Computed values

We ran r2SCAN+rVV10 on UPb₂Cs₂Se₆ (C2/m, no. 12) and found that its main component Vzz of the EFG tensor at U is 6.40 ×10²¹ V/m² and its EFG asymmetry (U) is 0.38.
We ran DFT (r2SCAN) on Ni₉Sc₂Ca (R-3m, no. 166) and found that its main component Vzz of the EFG tensor at Ca is 2.36 ×10²¹ V/m², its EFG asymmetry (Ca) is 0.00, its Ca quadrupolar coupling constant CQ (absolute value) is 2.32 MHz, its highest zero-field quadrupole resonance frequency of the Ca nuclei is 0.498 MHz, its main component Vzz of the EFG tensor at Sc is 0.85 ×10²¹ V/m² and its EFG asymmetry (Sc) is 0.00.
We ran DFT (r2SCAN) on VTiGe (I4/mmm, no. 139) and found that its main component Vzz of the EFG tensor at Ti is -2.73 ×10²¹ V/m², its EFG asymmetry (Ti) is 0.00, its Ti quadrupolar coupling constant CQ (absolute value) is 16.3 MHz, its highest zero-field quadrupole resonance frequency of the Ti nuclei is 3.49 MHz, its main component Vzz of the EFG tensor at V is -1.42 ×10²¹ V/m² and its EFG asymmetry (V) is 0.06.
We ran DFT (r2SCAN) on GaZn₂Au (P2₁/m, no. 11) and found that its main component Vzz of the EFG tensor at Zn is 5.19 ×10²¹ V/m², its EFG asymmetry (Zn) is 0.24, its Zn quadrupolar coupling constant CQ (absolute value) is 15.3 MHz, its highest zero-field quadrupole resonance frequency of the Zn nuclei is 4.54 MHz, its main component Vzz of the EFG tensor at Ga is 6.66 ×10²¹ V/m² and its EFG asymmetry (Ga) is 0.78.